potassium sodium neptunium oxide KNaNpO3 (space group P21/m) by r²SCAN -> electron density of states mass 11 m_e, effective density of conduction states at 300 K 9.2e+20 per cm³, distance to the next conduction band of its spin 0.00 eV, distance to the conduction bottom of the other spin 0.36 eV, hole mass 12 m_e, hole density of states mass 9.1 m_e